Computed values

MACE-MPA-0 (machine-learned potential) run on PuSn intermetallic (Fm-3m) (remark: not the ground state) finished: cell volume V = 256.2 Å³, number of atoms in the cell = 8
PET-MAD-S 1.6 (machine-learned potential) run on ScTi7As8 (Cm) finished: cell volume = 566.8 Å³, number of formula units Z = 2
r2SCAN+rVV10 run on Mn2Ga2S5 (P-3m1) finished: unit cell volume = 177.6 Å³, number of atoms in the cell = 9, volume per atom = 19.73 Å³
DFT (PBE) run on 3R-CaSi2 (R-3m) finished: unit cell volume (hexagonal axes) = 203.4 Å³, number of atoms in the cell = 9, volume per atom = 22.60 Å³
DFT (r2SCAN) run on MgHf3O (magnesium hafnium oxide) (Cmcm) finished: conventional cell volume = 355.0 Å³, number of atoms in the cell = 20, volume per atom = 17.75 Å³
DFT (r2SCAN) run on Y3PTe2 (P-3m1) finished: unit cell volume (6 atoms) = 162.5 Å³
DFT (r2SCAN) run on Ti2VNi12Al (P-6m2) finished: unit cell volume (16 atoms) = 178.1 Å³, volume per atom = 11.13 Å³
DFT (r2SCAN) run on YSc2Zr2N5 (yttrium scandium zirconium nitride) (C2/m) finished: cell volume (Z = 2) = 245.4 Å³
DFT (r2SCAN) run on ScZrMn3Co intermetallic (Amm2) finished: volume of the unit cell = 373.0 Å³, number of atoms in the cell = 24
DFT (LDA) run on YInCu intermetallic (I4mm) finished: cell volume V = 117.2 Å³, number of formula units Z = 2
DFT (LDA) run on TaMo5 (P2/m) finished: volume of the unit cell (Z = 1) = 91.88 Å³
BEEF-vdW run on LaTa2Ru3 intermetallic (P4/mmm) finished: volume of the unit cell = 109.6 Å³, number of formula units Z = 1
hybrid DFT (HSE06) run on BaSO3 (P21/m) finished: cell volume (10 atoms) = 165.4 Å³
DFT (PBEsol) run on PtCoNi6 intermetallic (P4/mmm) finished: cell volume V = 88.40 Å³, number of atoms in the cell = 8
MACE-MPA-0 (machine-learned potential) run on HgSnBi2 intermetallic (Fm-3m) finished: cell volume (Z = 4) = 463.8 Å³
DFT (r2SCAN) run on rutile SnO2 (P42/mnm) finished: volume of the conventional unit cell = 72.52 Å³, number of atoms in the cell = 6